Computed values

- TiO2 [Pnma]: DFT-LDA (remark: doubtful: it includes the strain energy of another functional's geometry) energy relative to the anatase structure 109.1 meV/atom